Co(0001)–monolayer WSi2N4 interface; r²SCAN+rVV10 with HSE06 band edges (remark: this method failed a lab check: a barrier's change between two contacts, against spectra); n-type barrier height: 1.00 eV; p-type barrier height: 1.69 eV
Ru contact on InGaP2(001); r²SCAN with HSE06 band edges (remark: this method failed a lab check: a barrier's change between two contacts on one III–V crystal; this method failed a lab check: a barrier's change between two nitrides or other such compounds on Si or Ge); n-type barrier height: 0.93 eV; p-type barrier height: 0.80 eV
tetragonal SrGa4(112) on a cubic CsAu(110) substrate; r²SCAN+rVV10 with HSE06 band edges (remark: this method failed a lab check: a barrier's change between two metals on one substrate); n-type barrier height: -0.0993 eV; p-type barrier height: 1.17 eV
ScSi on ZnSe(001); r²SCAN with HSE06 band edges (remark: this method failed a lab check: a barrier's change between two contacts on one III–V crystal; this method failed a lab check: a barrier's change between two nitrides or other such compounds on Si or Ge); n-type barrier height: 0.703 eV; p-type barrier height: 1.59 eV
Ir2Si contact on Si(110), with interfacial Ge; r²SCAN with HSE06 band edges (remark: this method failed its lab check); n-type barrier height: 0.64 eV; p-type barrier height: 0.48 eV
Rh(111)/YF3(010) interface; r²SCAN+rVV10 with HSE06 band edges; n-type barrier height: 3.93 eV
Pmmn Cu3Sn(001) on P-3m1 MgBe2N2(10-11); r²SCAN+rVV10 with HSE06 band edges (remark: this method failed a lab check: a barrier's change between two metals on one substrate); n-type barrier height: 3.64 eV; p-type barrier height: 1.79 eV
Au3In contact on AlN(000-1); r²SCAN with HSE06 band edges (remark: this method failed its lab check); n-type barrier height: 3.69 eV; p-type barrier height: 1.92 eV
rhombohedral Pd20Te7(11-20) on a t-ZrO2(001) substrate; r²SCAN+rVV10 with HSE06 band edges (remark: this method failed a lab check: a barrier's change between two metals on one substrate); n-type barrier height: 1.58 eV; p-type barrier height: 4.11 eV
Sc5Si3 on InAlP2(110); r²SCAN with HSE06 band edges (remark: this method failed its lab check); n-type barrier height: 0.72 eV; p-type barrier height: 1.52 eV
YGa2 contact on 6H-SiC(0001); r²SCAN with HSE06 band edges (remark: this method failed its lab check); n-type barrier height: 1.08 eV; p-type barrier height: 1.83 eV
P-3m1 Ni2In3(01-11) on P63/mmc InSe(0001); r²SCAN+rVV10 with HSE06 band edges (remark: this method failed a lab check: a barrier's change between two metals on one substrate); n-type barrier height: -0.174 eV; p-type barrier height: 1.30 eV